Computed values

PtO2 [P63mc], interstitial Cu by r²SCAN+rVV10 with HSE06 band edges (remark: further charges may be stable) -> (1+/0) donor level above the valence band 2.40 eV, (1+/0) donor level below the conduction band 0.64 eV
Mn6NiGaN2 [Fm-3m] by r²SCAN -> mean atomic volume 12.1 Å³/atom
AuIrS2 [R-3m] by optB88-vdW -> mean atomic volume 19.7 Å³/atom
CaSnV2O8 [C2/m], 300 K by r²SCAN -> third-order force as a percentage of the second-order force for classical thermal displacements 15, four-phonon percentage of the total scattering rate of heat-carrying phonons 9, 100 × κC/(κP + κC) 6
UTaO5 [P2221] by r²SCAN+U -> electron effective mass along the c axis 1.6 m_0, effective mass of electrons along the crystallographic b axis 2.2 m_0, me*[100] 13 m_0
CdSiF6 [Fm-3m] by r²SCAN -> computed direct band gap 6.061 eV
NiRh4CuGa2 [P4/mmm] by r²SCAN -> mean atomic volume 13.0 Å³/atom
Ge5Se2 [Cmmm] by r²SCAN+rVV10 -> mean atomic volume 25.8 Å³/atom
BaCuSeF [P4/nmm], fluorine vacancy defect (VF) by r²SCAN with HSE06 band edges -> emission linewidth at 300 K for hole capture by the 0 charge state 0.40 eV
Sc5Rh4Si6 [Immm] by r²SCAN -> 11 component of the elastic stiffness tensor in Voigt notation 216 GPa, 12 component of the elastic stiffness tensor in Voigt notation 116 GPa, 13 component of the elastic stiffness tensor in Voigt notation 88.5 GPa, 22 component of the elastic stiffness tensor in Voigt notation 257 GPa, 23 component of the elastic stiffness tensor in Voigt notation 86.7 GPa, 33 component of the elastic stiffness tensor in Voigt notation 210 GPa
GaN, substitutional magnesium impurity at the gallium site next to a substitutional scandium impurity at the gallium site (MgGa–ScGa) by r²SCAN -> E_bind (Mg_Ga^1- + Sc_Ga^0 -> (Mg_Ga–Sc_Ga)^1-, energy released on pairing) 0.02 eV
AgSbF6 [Ia-3], electrons by HSE06 + SOC -> maximum power factor divided by relaxation time at 300 K 3.2 ×10¹⁰ W/(m K² s), maximum power factor divided by relaxation time at 600 K 8.6 ×10¹⁰ W/(m K² s), maximum power factor divided by relaxation time at 900 K 16 ×10¹⁰ W/(m K² s)